HSE predicts that S vacancy in MgS (F-43m) has a transition level above valence band (+2/+1) of 2.31 eV, a transition level below conduction band (+2/+1) of 2.21 eV, a transition level above valence band (+1/0) of 2.41 eV and a transition level below conduction band (+1/0) of 2.11 eV.
r2SCAN with HSE06 band edges predicts that a lithium dopant on a calcium site in monoclinic Ca3Ga2N4 (C2/c) (site multiplicity 4, Wyckoff letter e, coordinates 0 0.1 0.25) has a transition level above valence band (0/-1) of 0.03 eV and a transition level below conduction band (0/-1) of 3.15 eV.
HSE gives Dy on Ge's site in GeSeS (P21/c) (remark: further charges may be stable; 4f levels left out) a transition level above valence band (+3/+1) of 0.08 eV, a transition level below conduction band (+3/+1) of 2.53 eV, a transition level above valence band (+1/-1) of 1.01 eV and a transition level below conduction band (+1/-1) of 1.60 eV.
HSE predicts that a manganese dopant on a calcium site in tetragonal CaSe2Sr (P4/nmm) has a transition level above valence band (+1/0) of 0.10 eV and a transition level below conduction band (+1/0) of 2.89 eV.
r2SCAN+rVV10 with HSE06 band edges gives a beryllium monovacancy in cubic BeTe4Zn3 (P-43m) (remark: further charges may be stable) a transition level above valence band (-1/-2) of 0.58 eV and a transition level below conduction band (-1/-2) of 2.20 eV.
r2SCAN+rVV10 with HSE06 band edges gives a lanthanum dopant on a strontium site in orthorhombic S4SrY2 (Cmcm) (remark: Its formation energy is below zero at every Fermi level, so either the crystal takes up this defect in bulk, or a competing phase that would limit it isn't listed) a transition level above valence band (+1/0) of 2.22 eV and a transition level below conduction band (+1/0) of 0.02 eV.
HSE gives a silicon dopant on an arsenic site in monoclinic As2H4NO7Sc (P21/c) (site multiplicity 4, Wyckoff letter e, coordinates 0.13 0.59 0.83) (remark: The perfect crystal gains by a distortion that a defect or a carrier set off in another calculation, so it is probably unstable at 0 K, and these numbers are for the undistorted form) a transition level above valence band (+1/0) of 0.57 eV, a transition level below conduction band (+1/0) of 5.32 eV, a transition level above valence band (0/-1) of 1.43 eV and a transition level below conduction band (0/-1) of 4.46 eV.
r2SCAN with HSE06 band edges gives a strontium dopant on a silver site in delafossite silver gallate (R-3m) (remark: further charges may be stable) a transition level above valence band (+1/0) of 1.98 eV and a transition level below conduction band (+1/0) of 0.04 eV.
HSE gives a carbon dopant on a nitrogen site in orthorhombic AsCa3N (remark: further charges may be stable) a transition level above valence band (0/-1) of 0.90 eV and a transition level below conduction band (0/-1) of 0.80 eV.
HSE gives a tungsten dopant on a niobium site in hexagonal Nb2O9Sr4 (P63/m) a transition level above valence band (+1/0) of 3.99 eV, a transition level below conduction band (+1/0) of 1.43 eV, a transition level above valence band (0/-1) of 4.34 eV and a transition level below conduction band (0/-1) of 1.08 eV.
HSE predicts that Ga on Sr's site in Sr2GaNbO6 (I4/m) has a transition level above valence band (+1/-1) of 3.04 eV and a transition level below conduction band (+1/-1) of 1.91 eV.
r2SCAN with HSE06 band edges gives a carbon dopant on a tin site in tetragonal PtRuSn2Ta2 (I-42d) (remark: further charges may be stable) a transition level above valence band (+4/+2) of 0.16 eV, a transition level below conduction band (+4/+2) of 1.28 eV, a transition level above valence band (+2/0) of 0.31 eV, a transition level below conduction band (+2/0) of 1.14 eV, a transition level above valence band (0/-1) of 1.12 eV and a transition level below conduction band (0/-1) of 0.32 eV.
r2SCAN with HSE06 band edges predicts that a native oxygen interstitial in high-temperature barium metagermanate has a transition level above valence band (-1/-2) of 3.26 eV and a transition level below conduction band (-1/-2) of 2.23 eV.
DD-RSH-CAM predicts that Ga on Se's site in CaGa2Se4 (I422) (remark: further charges may be stable) has a transition level above valence band (+3/+2) of 1.08 eV, a transition level below conduction band (+3/+2) of 2.04 eV, a transition level above valence band (+2/+1) of 1.08 eV, a transition level below conduction band (+2/+1) of 2.04 eV, a transition level above valence band (+1/0) of 2.09 eV and a transition level below conduction band (+1/0) of 1.02 eV.
HSE gives a sulfur antisite on the tin site in orthorhombic S3SnSr (Pnma) (remark: further charges may be stable) a transition level above valence band (+2/0) of 1.15 eV and a transition level below conduction band (+2/0) of 0.45 eV.
HSE predicts that Cu on Ni's site in CuNiSbS3 (P212121) has a transition level above valence band (+1/0) of 0.14 eV, a transition level below conduction band (+1/0) of 1.28 eV, a transition level above valence band (0/-1) of 0.97 eV and a transition level below conduction band (0/-1) of 0.45 eV.